Simulation summary

We ran r²SCAN on Pb2HgS3 [I4/mmm] and found that its volume of the conventional unit cell is 305.7 Å³ and its number of formula units Z is 2. When PtZnSi [P4/nmm, No. 129] is calculated with SevenNet-0 (machine-learned potential) (remark: doubtful: it relaxed to a cell whose proportions differ from the given one's by over 8%), the unit cell volume (Z = 2) is 102.7 Å³. When YPd<sub>4</sub>Cu<sub>2</sub>Si [R-3m, No. 166] is calculated with PET-OMat-S (machine-learned potential), the volume of the unit cell (hexagonal axes, Z = 3) is 372.6 Å³ and the volume per atom is 15.52 Å³. We ran MACE-MPA-0 (machine-learned potential) on CoSnSi [F-43m] and found that its cell volume V is 193.9 Å³, its number of atoms in the cell is 12 and its volume per atom is 16.16 Å³.